## olivine-type Ca2SiSe4, native Se interstitial (Se_i)
r2SCAN+rVV10 with HSE06 band edges results
number of unpaired electrons in the +2 charge state: 0.00
number of unpaired electrons in the +1 charge state: 1
number of unpaired electrons in the 0 charge state: 0.00
number of unpaired electrons in the -2 charge state: 0.00

## Sn2Nb5Ti (P-4m2)
r²SCAN results
antiferromagnetic-to-paramagnetic transition temperature: 41 K
mean-field ordering temperature: 56 K
magnon bandwidth W: 27 meV

## Mo5Nb4Zr (P4/mmm)
r²SCAN results
Nb–Mo nearest-neighbor distance: 2.77 Å
Zr–Mo nearest-neighbor distance: 2.88 Å

## scheelite-type lanthanum orthoarsenate
r²SCAN results
conduction-band Fröhlich electron–phonon coupling constant: 2.87
conduction-band polaron binding energy: 164 meV
electron polaron effective mass: 1.4 m_0
Frohlich coupling strength for holes: 7.39
effective LO phonon energy ħω_LO: 55 meV

## Cu3Ba3Si2 (R-3m)
r²SCAN results
plasma frequency: 3.08 eV
√⟨v_F²⟩: 4.61 ×10⁵ m/s
ρ·λ: 25.5 ×10⁻¹⁶ Ω m²
minimum plasma frequency: 2.91 eV
highest plasma frequency ωp in any direction: 3.40 eV
ρλ product along the best axis: 20.8 ×10⁻¹⁶ Ω m²

## Na2CsTeCl (Cmcm)
r2SCAN with spin–orbit coupling results
SOC-corrected r2SCAN band gap: 2.78 eV

## C15H13N5O (P-1)
HSE results
calculated minimum direct energy gap: 4.87 eV
calculated Eg^SOC: 4.85 eV

## rock-salt dysprosium monoarsenide
r²SCAN results
plasma frequency: 2.04 eV
√⟨v_F²⟩: 6.84 ×10⁵ m/s
ρ·λ: 82.6 ×10⁻¹⁶ Ω m²

## Nd2Te5 (Cmcm)
r2SCAN+rVV10 results
n(Nd 5d) per atom summed over filled states: 2.1
n(Te 5s) per atom summed over filled states: 1.8
DOS-weighted average of E − EF over occupied Te 5s states: -11.25 eV
n(Te 5p) per atom summed over filled states: 4.3
DOS-weighted average of E − EF over occupied Te 5p states: -2.88 eV

## LaAuGa2Al4 (P4/mmm), Cd substituting for Ga, 1 in 8
GGA-PBEsol results
electronic DOS in a window of about ±0.4 eV centered on the Fermi energy: 0.259 states/eV per atom

## PbZnP2 (I-42d), (001) plane strained biaxially by +3%
PET-OMat-S+D3(BJ) (machine-learned potential) results
remark: without LO-TO splitting
maximum zone-center phonon frequency (no LO-TO splitting): 327 cm⁻¹

## Cr2TiB4 (Immm)
r2SCAN with spin–orbit coupling results
MCA constant: 0.13 MJ/m³
magnetic anisotropy ΔE: 0.025 meV per magnetic atom